Computed values

r2SCAN run on SmHg₂Ga₂ (#139) finished: mass per unit volume = 10.64 g/cm³, E_hull (compound itself excluded from the hull) = 83 meV atom⁻¹, DOS at the Fermi level = 0.25 per eV per atom
r2SCAN run on Na₂Pb₂O₃ (#199) finished: mass per unit volume = 6.97 g/cm³, E_hull (compound itself excluded from the hull) = 32 meV atom⁻¹, cohesive energy = 3.69 eV per atom
r2SCAN run on TcRhSi₂ (#4) finished: mass per unit volume = 8.03 g/cm³, E_hull (compound itself excluded from the hull) = 29 meV atom⁻¹, cohesive energy = 5.91 eV per atom, DOS at the Fermi level = 0.17 per eV per atom
r2SCAN+rVV10 run on Ba₂CuPdO₄ (#38) finished: mass per unit volume = 6.34 g/cm³, E_hull (compound itself excluded from the hull) = 36 meV atom⁻¹, cohesive energy = 4.91 eV per atom
PBE run on KLiSe₃ (#36) finished: mass per unit volume = 3.56 g/cm³, E_hull (compound itself excluded from the hull) = 62 meV atom⁻¹, cohesive energy = 2.80 eV per atom
r2SCAN run on L12 PdPt₃ finished: mass per unit volume = 18.89 g/cm³, ⟨d_NN⟩ = 2.780 Å, unit-cell parameter a = 3.932 Å, avg. distance from Pd to its 12 NNs = 2.780 Å, avg. distance from Pt to its 12 NNs = 2.780 Å
r2SCAN+U run on Li₂NiMnO₄ (#119) finished: mass per unit volume = 4.70 g/cm³, E_hull (compound itself excluded from the hull) = 84 meV atom⁻¹, DOS at the Fermi level = 0.18 per eV per atom
r2SCAN+rVV10 run on Li₂BeF₄ (#148) finished: mass per unit volume = 2.22 g/cm³, E_hull (compound itself excluded from the hull) = 9 meV atom⁻¹, cohesive energy = 4.87 eV per atom
r2SCAN run on Ca₃Ni₅Ga (#2), non-spin-polarized finished: mass per unit volume = 5.69 g/cm³, cohesive energy = 3.82 eV per atom, DOS at the Fermi level = 0.404 per eV per atom
r2SCAN+rVV10 run on inverse perovskite Nd₃InN finished: mass per unit volume = 7.41 g/cm³, E_hull (compound itself excluded from the hull) = -112 meV atom⁻¹, DOS at the Fermi level = 0.36 per eV per atom
r2SCAN+U run on Sr4NiTaO8 (Cmmm) finished: mass per unit volume = 6.18 g/cm³, E_hull (compound itself excluded from the hull) = -13 meV atom⁻¹
r2SCAN run on LiTi2Zn2Al (P4/mmm) finished: mass per unit volume = 4.76 g/cm³, E_hull (compound itself excluded from the hull) = 30 meV atom⁻¹, cohesive energy = 3.19 eV per atom, DOS at the Fermi level = 0.36 per eV per atom
r2SCAN+rVV10 run on Cs₂SnI₂Br₄ (#136) finished: mass per unit volume = 4.67 g/cm³, E_hull (compound itself excluded from the hull) = 8 meV atom⁻¹, cohesive energy = 2.86 eV per atom
r2SCAN run on CsBaPt₄ (#216) finished: mass per unit volume = 13.52 g/cm³, E_hull (compound itself excluded from the hull) = 93 meV atom⁻¹, cohesive energy = 4.71 eV per atom, DOS at the Fermi level = 0.31 per eV per atom
r2SCAN run on RuP₃ (#62) finished: mass per unit volume = 5.16 g/cm³, E_hull (compound itself excluded from the hull) = 113 meV atom⁻¹, cohesive energy = 4.61 eV per atom, DOS at the Fermi level = 0.50 per eV per atom
r2SCAN+U run on CaFeF₆ (#132) finished: mass per unit volume = 3.59 g/cm³, E_hull (compound itself excluded from the hull) = 28 meV atom⁻¹
r2SCAN+U run on RbCr₂Cl₆ (#82) finished: mass per unit volume = 2.99 g/cm³, E_hull (compound itself excluded from the hull) = 111 meV atom⁻¹
PBE run on Nb₅Te₄ (#87) finished: mass per unit volume = 8.10 g/cm³, E_hull (compound itself excluded from the hull) = 4 meV atom⁻¹, cohesive energy = 5.32 eV per atom, DOS at the Fermi level = 0.61 per eV per atom
r2SCAN run on PbFCl-type LaSeF (#129) finished: mass per unit volume = 6.36 g/cm³, E_hull (compound itself excluded from the hull) = 8 meV atom⁻¹, cohesive energy = 5.78 eV per atom
r2SCAN+U run on LaBiMn₂O₆ (#9) finished: mass per unit volume = 7.58 g/cm³, E_hull (compound itself excluded from the hull) = 24 meV atom⁻¹, DOS at the Fermi level = 0.05 per eV per atom
PBEsol run on Pd2Zn (I4/mmm) finished: mass per unit volume = 11.03 g/cm³, DOS at the Fermi level = 0.32 per eV per atom
r2SCAN run on TlGeBr₃ (#161) finished: mass per unit volume = 4.79 g/cm³, E_hull (compound itself excluded from the hull) = 19 meV atom⁻¹, cohesive energy = 2.74 eV per atom
r2SCAN run on RuBeP (#216) finished: mass per unit volume = 5.95 g/cm³, cohesive energy = 4.62 eV per atom, DOS at the Fermi level = 0.50 per eV per atom
PBE run on CsAlTe₂ (#15) finished: mass per unit volume = 3.95 g/cm³, E_hull (compound itself excluded from the hull) = -89 meV atom⁻¹, cohesive energy = 3.10 eV per atom